Simulation summary

| formula | symmetry | case | functional | remark | result |
|---|---|---|---|---|---|
| intermetallic AuNiIn | F4̄3m | fixed AuAgIn cell | PET-OMat-S (machine-learned potential) | without LO-TO splitting | highest phonon wavenumber at q = 0 (without LO–TO splitting) 108 1/cm |
| cesium sodium beryllium hydride Cs₃NaBe₂H₈ | P3̄m1 | - | r²SCAN | - | convex hull distance ΔE_hull 19 meV per atom; cohesive energy of the solid 2.44 eV atom⁻¹; ρ 3.10 g cm⁻³ |
| fluorite-type PrH₂(110) on a cubic SrO(100) substrate | - | - | r²SCAN+rVV10 | this method failed a lab check: work of separation | interface separation energy 0.812 J m⁻² |
| V₃B₂/GaN(0001) contact | - | - | r²SCAN | - | γ_int 1.33 J m⁻² |